First-principles data

Q: What does r2SCAN+U give for a randomly mixed alloy of YV0.75Ti0.25O3 (Pnma, #62)?
A: The volume per atom is 11.4 A^3/atom.

Q: What does r2SCAN+rVV10 give for F7H12N5ORuSi (Pc, #7)?
A: The electron effective mass m* is 38.00 mₑ.

Q: What does DFT-PBEsol give for the (010) surface of VWAsP (Pmn21) (11.4 Å film)?
A: The E_surf is 2.22 J/m^2.

Task: estimate the DFT-r2SCAN result for Na2Nb2Se3S (P3m1).
Answer: formation enthalpy -1.26 eV/atom

Task: estimate the r2SCAN+rVV10 result for P-62m CaAgP(10-10) on P-3m1 CaZn2As2(0001).
Answer: interfacial work of separation 1.45 J/m^2, closest atomic contact across the interface 2.34 Å and interface dipole potential -0.246 eV

Task: estimate the r2SCAN+rVV10 result for P63/mmc MnBi(10-10) on F-43m ZrCoBi(110) (remark: this method failed a lab check: work of separation).
Answer: interfacial work of separation 2.01 J/m^2

Task: estimate the r2SCAN with HSE06 band edges result for O vacancy in SrGa12O19 (P63/mmc) (site 6h at 0.82 0.64 0.25, in the growth that favours it most) (remark: further charges may be stable; By its imaginary polar vibration the perfect crystal would distort at 0 K, and these numbers are for the undistorted form).
Answer: energy of formation for net charge +2 with the electron chemical potential at the VBM -4.23 eV, energy of formation for net charge +1 with the electron chemical potential at the VBM -1.86 eV and energy of formation for net charge 0 with the electron chemical potential at the VBM 1.09 eV

Task: estimate the PBEsol+D3(BJ) result for GaGeSSb (P3m1, #156) (remark: doubtful: it relaxed to a cell whose proportions differ from the given one's by over 8%).
Answer: volume per atom 23.7 A^3/atom